First-principles data

K2NaAlP2 [Ibam, orthorhombic], site: K
functional: r²SCAN+U ΔSCF estimate
estimated 5d level depth (E_C − E_5d) of divalent europium: 0.89 eV